Calculated properties

With LDA, we obtain for Bi2S2Te (No. 12) a volume of the unit cell (10 atoms) of 270.8 Å³.
Calculations on NbRe (Cmme) with MACE-MPA-0 (machine-learned potential) yield a volume of the unit cell (8 atoms) of 130.7 Å³.
Calculations on C16H12S2 (P21) with rVV10 yield a volume of the unit cell (Z = 2) of 612.8 Å³.
With r²SCAN, we obtain for V5Ga (No. 65) a volume of the unit cell (12 atoms) of 160.8 Å³.
With r2SCAN+SOC, we obtain for TaRh2Zn (No. 139) a volume of the unit cell of 116.0 Å³ and a number of formula units Z of 2.
With r2SCAN+rVV10, we obtain for LiBe2F5 (No. 5) a volume of the unit cell (16 atoms) of 166.6 Å³.
Calculations on Cu2ZnSiS2Te2 (Fmm2) with HSE06 yield a volume of the unit cell of 717.0 Å³ and a number of atoms in the cell of 32.
Calculations on Nb3B2 (No. 127) with PBEsol yield a volume of the unit cell (Z = 2) of 124.3 Å³.